Sr₃In₂P₄ (Pnnm), In-on-P antisite (In(P)), Wyckoff site 4g, x = 0.25, y = 0.83, z = 0 by r2SCAN+rVV10 with HSE06 band edges => emission FWHM at 300 K for hole capture in charge state -1 0.28 eV
actinium chloride (P6₃/m), Ac self-interstitial (Acᵢ) by r2SCAN+rVV10 with HSE06 band edges => emission FWHM at 300 K for hole capture in charge state +2 0.42 eV
MgZnSeS (R3m), Mg vacancy by r2SCAN with HSE06 band edges => FWHM at 300 K of the luminescence from electron capture by a centre of charge -1 0.42 eV
ordered Mg₀.₅Cd₀.₅O (R3m), Mg-site Li (Li(Mg)) by r2SCAN with HSE06 band edges (remark: further charges may be stable) => FWHM at 300 K of the luminescence from electron capture by a centre of charge 0 0.54 eV
LuNbO4 (P2/c), interstitial O by r2SCAN with HSE06 band edges => FWHM at 300 K of the luminescence from electron capture by a centre of charge -1 0.80 eV
Cu₂MgSiTe₃S (Cm), Si-site P (P(Si)) by r2SCAN+rVV10 with HSE06 band edges => FWHM at 300 K of the luminescence from electron capture by a centre of charge +1 0.24 eV
magnesium germanium phosphide (I4̄2d), missing Ge atom (v(Ge)) by r2SCAN with HSE06 band edges (remark: further charges may be stable) => FWHM at 300 K of the luminescence from electron capture by a centre of charge +1 0.40 eV
gallium niobate (C2/m), Nb-site W (W(Nb)) by r2SCAN with HSE06 band edges (remark: further charges may be stable) => emission FWHM at 300 K for hole capture in charge state 0 0.72 eV
3R-copper scandium oxide, O-site C (C(O)) by r2SCAN with HSE06 band edges => FWHM at 300 K of the luminescence from electron capture by a centre of charge 0 0.44 eV
LaSi₂P₆ (Cmc2₁), P-site C (C(P)), 4a site at (0, 0.16, 0.72) by r2SCAN with HSE06 band edges => FWHM at 300 K of the luminescence from electron capture by a centre of charge 0 0.30 eV
TlSbP₂Se₆ (P2₁), missing Se atom (v(Se)), 2a site at (0.09, 0.7, 0.23) by r2SCAN+rVV10 with HSE06 band edges (remark: further charges may be stable) => FWHM at 300 K of the luminescence from electron capture by a centre of charge +1 0.39 eV
beta-boron oxide (Cmc2₁), O-site N (N(O)), site 8b, x/a = 0.21, y/b = 0.13, z/c = 0.35 by r2SCAN with HSE06 band edges (remark: further charges may be stable) => FWHM at 300 K of the luminescence from electron capture by a centre of charge 0 1.02 eV
silicon, substitutional Y (Y(Si)) by r2SCAN with HSE06 band edges => emission FWHM at 300 K for hole capture in charge state -1 0.26 eV
SrSnV₂O₈ (C2/c), missing Sr atom (Va(Sr)) by r2SCAN with HSE06 band edges (remark: further charges may be stable) => FWHM at 300 K of the luminescence from electron capture by a centre of charge -1 0.63 eV
ordered Sr₀.₅Ca₀.₅F₂ (R3̄m), F-site S (S(F)), Wyck. 6c, x/a = 0, y/b = 0, z/c = 0.13 by r2SCAN with HSE06 band edges (remark: further charges may be stable) => emission FWHM at 300 K for hole capture in charge state -1 0.66 eV
Mg3MoN4 (Pmn21), O on N's site, site 4b at 0.23 0.68 0.6 by r2SCAN with HSE06 band edges (remark: further charges may be stable) => emission FWHM at 300 K for hole capture in charge state 0 0.63 eV
Rb₃PdH₅ (P4/mbm), Rb-site Cd (Cd(Rb)), Wyck. 4h, x/a = 0.18, y/b = 0.68, z/c = 0.5 by r2SCAN with HSE06 band edges => emission FWHM at 300 K for hole capture in charge state -1 0.68 eV
Cu₂ZnSnSe₃S (P1), Sn-site Sb (Sb(Sn)) by r2SCAN with HSE06 band edges => emission FWHM at 300 K for hole capture in charge state 0 0.18 eV
PdGeO4 (C2/m), As on Ge's site by r2SCAN+rVV10 with HSE06 band edges (remark: further charges may be stable) => emission FWHM at 300 K for hole capture in charge state 0 0.52 eV
Pb₂(BO₃)Br (P321), missing B atom (v(B)) by r2SCAN with HSE06 band edges (remark: further charges may be stable) => FWHM at 300 K of the luminescence from electron capture by a centre of charge -2 0.56 eV
YBiO₃ (R3c), missing O atom (v(O)) by r2SCAN with HSE06 band edges (remark: further charges may be stable) => emission FWHM at 300 K for hole capture in charge state 0 0.52 eV
BaGeTeO₆ (P312), O-site F (F(O)) by r2SCAN with HSE06 band edges (remark: further charges may be stable) => emission FWHM at 300 K for hole capture in charge state -1 0.73 eV
CuAlP₂Se₆ (R3), Se-site As (As(Se)), site 9b, x/a = 0.03, y/b = 0.65, z/c = 0.98 by r2SCAN+rVV10 with HSE06 band edges => emission FWHM at 300 K for hole capture in charge state -1 0.35 eV
calcium stannate (Pnma), Ca-on-Sn antisite (Ca(Sn)) by r2SCAN with HSE06 band edges (remark: further charges may be stable) => FWHM at 300 K of the luminescence from electron capture by a centre of charge -1 0.67 eV